Calculated properties

Within SOGGA, tetragonal CaCsH2F [P4/mmm, no. 123] is found to have a conduction-band effective mass of 0.42 m_0.
Within DFT-PBEsol, rhombohedral KF3 [R-3m, no. 166] (remark: doubtful) is found to have a conduction-band effective mass of 2.76 m_0.
Within r2SCAN+rVV10, Rb2TaI2Br4 [Fmmm] is found to have a conduction-band effective mass of 1.20 m_0.
monoclinic AmRa2K3O6 [C2/m, no. 12] was studied in DFT-r2SCAN, where its conduction-band effective mass equals 4.50 m_0.
Within DFT-r2SCAN, trigonal HgPbS2 [P3m1, no. 156] is found to have a conduction-band effective mass of 0.20 m_0.
monoclinic C2H10MoN2O10S2 [C2/c, no. 15] was studied in r2SCAN+U+rVV10, where its conduction-band effective mass equals 12.00 m_0.
Within r2SCAN+rVV10, MgAl2S4 [R-3m] is found to have a conduction-band effective mass of 0.47 m_0.
Sr4PdIr2O9 [P1] was studied in DFT-r2SCAN, where its conduction-band effective mass equals 13.00 m_0.
chalcopyrite GaCuTe2 (under uniaxial strain of +1% in the [110] direction, other dimensions fixed) was studied in GLLB-SC, where its conduction-band effective mass equals 0.06 m_0.
Within r2SCAN+U, orthorhombic NbCr2MnO8 [Cmmm, no. 65] is found to have a conduction-band effective mass of 2.50 m_0.
Within DFT (LDA), monoclinic InAlHgS2Te2 [C2, no. 5] is found to have a conduction-band effective mass of 0.13 m_0.
Within r2SCAN+U+rVV10, Cs2PbMnCl6 [Fm-3m] is found to have a conduction-band effective mass of 0.60 m_0.